Computed values

## Ia-3 scandium oxide (110) on top of P-4m2 AlInP2(112) [zincblende (110)]
r²SCAN+rVV10 results
ideal work of separation: 0.851 J/m2
smallest cross-interface atomic separation: 1.79 Å
interface dipole Δ: -1.41 eV

## cubic Sr16SnGe15O48 (Fm-3m, #225)
r²SCANh results
calculated SOC-corrected band gap: 2.05 eV
calculated density: 6.36 g/cc
decomposition energy (negative if stable): 80 meV per atom

## tetragonal La2InO2 (I4/mmm, #139)
PET-OMAD-S (machine-learned potential) results
V/N: 23.2 Å3/atom

## HgCd2SeS2 (Cmc21)
strained cells' levels (r²SCAN, without spin-orbit coupling) results
conduction-band deformation potential: 4.4 eV

## rock-salt RbBr, n-type carriers
HSE06 + SOC results
maximum PF/τ at 300 K: 2.5 ×10¹⁰ W/(m K² s)
maximum PF/τ at 600 K: 7.0 ×10¹⁰ W/(m K² s)
maximum PF/τ at 900 K: 13 ×10¹⁰ W/(m K² s)

## tetragonal MnPd12In3 (P4/mmm, #123)
r2SCAN meta-GGA results
density of states at the Fermi level: 0.67 per eV per atom

## monoclinic Mg3NiTi5N9 (C2/m, #12), double counting: fixed, bands: r2scan, kelvin: 600
r²SCAN+DMFT at 600 K with a fixed double counting results
share of the density of states projected onto magnetic ions at the poorer gap edge in dynamical mean-field theory (0 if there is no gap or a wide band sets it): 0.00 %

## monoclinic CeS3 (P2_1/m, #11)
r²SCAN+rVV10 results
smallest sulfur–sulfur separation d_min: 2.05 Å
shortest Ce–S bond length: 2.78 Å

## hexagonal Hf3Rh2In3 (P-62m, #189)
r2SCAN meta-GGA results
electron-phonon coupling parameter λ_ep: 0.32
proportion of the total e-ph coupling strength λ carried by the three lowest-lying branches: 21 %
superconducting transition temperature: 0.00 K
T_c^aniso: 0.00 K
electronic specific heat coefficient γ including electron-phonon enhancement: 10 mJ/(K² mol of formula units)
density of states at the Fermi level for both spins: 0.41 per eV per atom

## Nd3Pd6Sb5 (Pmmn)
r²SCAN, with independent particles results
extinction coefficient k of the film at 365 nm: 2.23
n (film, λ = 365 nm): 2.36

## monoclinic Hg2Mn3O8 (C2/m, #12)
r²SCAN+U results
hole effective mass at 7 degrees from the crystallographic a direction: 4.3 m_0
m_h* (∥ b): 4.5 m_0
hole effective mass at 7° from the c* axis: 11 m_0

## monoclinic CmTaO4 (C2/c, #15)
r2SCAN meta-GGA results
energy above the convex hull: 0.0 meV per atom
cohesive energy: 7.27 eV atom⁻¹
calculated density: 10.39 g/cc
total magnetic moment: 0.00 μB per formula unit
formation enthalpy with spin-orbit coupling: -3.400 eV atom⁻¹

## pyrochlore Lu2V2O7 (Fd-3m), +2.4% uniaxial strain along [110], other dimensions held
r2SCAN meta-GGA results
lowest optical-branch frequency at the BZ center (negative for an imaginary mode): -123.6 cm-1

## orthorhombic Fr2Cu2VTe4 (C222, #21)
HSE06 hybrid DFT results
calculated spin-resolved band gap (one channel): 2.07 eV

## monoclinic BaNiPuO6 (P2_1/c, #14)
HSE06 hybrid DFT results
calculated minimum direct band gap: 2.24 eV

## monoclinic CaSc2Zr3N6 (C2/m, #12)
r2SCAN meta-GGA results
unscreened Drude plasma frequency ħω_p: 5.05 eV
lowest bare plasma energy over all polarisations: 4.84 eV
lowest plasmon excitation energy: 1.96 eV
width of the transparency window above the plasmon: 0.74 eV
solar absorptance of an opaque sample: 45 %
visible light transmission (VLT) through a 10 nm film: 92 %